Computed values

DySnGe (Cmcm, #63) | r2SCAN | shear modulus 45.7 GPa | Young's modulus 113 GPa | Poisson ratio 0.24 | density 8.30 g/cm³ | hydrostatic bulk modulus 69.3 GPa | universal anisotropy index 0.70
Sr4Te3S (P2/c, #13) | r2SCAN+rVV10 | shear modulus 25.6 GPa | Young's modulus 63.2 GPa | Poisson ratio 0.24 | density 4.60 g/cm³ | hydrostatic bulk modulus 39.8 GPa | universal anisotropy index 0.83